Calculated properties

Task: estimate the r²SCAN result for Ru2TiSi (P4/mmm).
Answer: absolute value of the nuclear quadrupole coupling constant of titanium 12.8 MHz, highest nuclear quadrupole resonance frequency of titanium 2.75 MHz, silicon electric field gradient (Vzz) 2.13 ×10²¹ V/m² and EFG asymmetry parameter η at the Si site 0.00

Q: What does r²SCAN give for LiTb2CuO2Se2 (P-4m2)?
A: The lithium electric field gradient (Vzz) is -0.006 ×10²¹ V/m², the EFG asymmetry parameter η at the Li site is 0.00, the absolute value of the nuclear quadrupole coupling constant of lithium is 0.0055 MHz, the highest nuclear quadrupole resonance frequency of lithium is 0.0028 MHz, the copper electric field gradient (Vzz) is -0.76 ×10²¹ V/m² and the EFG asymmetry parameter η at the Cu site is 0.00.

Task: estimate the r2SCAN+U result for 2H-cuprous ferrite(11-20) (CuFeO2-terminated, with CuFeO2 beneath, from the bulk band edges).
Answer: surface electron affinity χ 3.7 eV

Q: What does r²SCAN give for Y12Mn5C15 (P-62m)?
A: The g(EF) is 0.32 per eV per atom.